First-principles data

CuAu-ordered InGaSb₂
functional: GGA-PBE
unit cell volume: 134.5 Å³
number of formula units Z: 1

Al2 As2 Ga1 Sb1 (space group I-4m2)
functional: GGA-PBEsol
unit cell volume (12 atoms): 298.9 Å³

Nb₂AlC MAX phase (space group P6₃/mmc)
functional: r²SCAN
unit cell volume: 116.4 Å³
number of formula units Z: 2
volume per atom: 14.55 Å³

Co1 Cu1 Rb1 Te2 (space group I-4m2)
functional: r²SCAN
unit cell volume: 278.3 Å³
number of atoms in the cell: 10

Cd2 Hg1 S2 Se1 (space group P3m1)
functional: GGA-PBE
unit cell volume: 165.7 Å³
number of atoms in the cell: 6

Fe1 O4 P1 (space group I-4)
functional: r2SCAN+U
unit cell volume: 199.2 Å³
number of atoms in the cell: 12
volume per atom: 16.60 Å³

SrRh2Se4 (space group Pnma)
functional: r²SCAN
unit cell volume (28 atoms): 590.2 Å³

Ag1 C2 Ga1 Nb4 (space group P-6m2)
functional: r²SCAN
unit cell volume: 118.6 Å³
number of atoms in the cell: 8

Tl3AcSc2Te6 (space group C2/m)
functional: r2SCAN+rVV10
unit cell volume: 814.6 Å³
number of atoms in the cell: 24

N (space group P63/mmc)
functional: HSE06+D3
remark: doubtful: two programs disagree under rev-vdW-DF2
unit cell volume (4 atoms): 86.51 Å³
volume per atom: 21.63 Å³

Al2 Cu3 Sc1 Se8 Si1 (space group P-4)
functional: PET-OMat-S (machine-learned potential)
unit cell volume (15 atoms): 352.6 Å³
volume per atom: 23.50 Å³

PbAs2O6 (space group P-31m)
functional: WC
unit cell volume (9 atoms): 115.3 Å³
volume per atom: 12.81 Å³

C₃₄H₂₆ (space group P-1)
functional: r2SCAN+rVV10
unit cell volume: 561.0 Å³
number of formula units Z: 1
volume per atom: 9.350 Å³

CsPbBi (space group C2221)
functional: r2SCANh
unit cell volume: 1066 Å³
number of formula units Z: 8

Mo5 S6 Se4 (space group Cm)
functional: rVV10
unit cell volume: 589.6 Å³
number of formula units Z: 2

ZrTiFe2H2 (space group Amm2)
functional: GGA-PBE
unit cell volume: 126.0 Å³
number of atoms in the cell: 12

B2 Co1 Fe1 (space group Pmc2₁)
functional: PET-OMat-S (machine-learned potential)
unit cell volume: 62.72 Å³
number of atoms in the cell: 8
volume per atom: 7.841 Å³

La1 Pd1 Y2 (space group Pnma)
functional: GGA-PBE
unit cell volume (16 atoms): 471.8 Å³

ZrMn3Pd12 (space group P4/mmm)
functional: r²SCAN
unit cell volume: 243.3 Å³
number of atoms in the cell: 16

Hf2Ti2NbN5 (space group Cm)
functional: PET-OMat-S (machine-learned potential)
unit cell volume: 216.3 Å³
number of formula units Z: 2
volume per atom: 10.82 Å³

Sb1 Sc2 Te1 (space group P6₃/mmc)
functional: r2SCAN+rVV10
unit cell volume: 201.9 Å³
number of atoms in the cell: 8

B6 Ba1 (space group Pm-3m)
functional: RPBE+D3
unit cell volume (Z = 1): 78.15 Å³
volume per atom: 11.16 Å³

Fe2 Mo1 Na2 O5 (space group P-1)
functional: r2SCAN+U
unit cell volume (Z = 2): 216.8 Å³

Co4 Ga3 Mg1 (space group P4/mmm)
functional: r²SCAN
unit cell volume (Z = 1): 94.29 Å³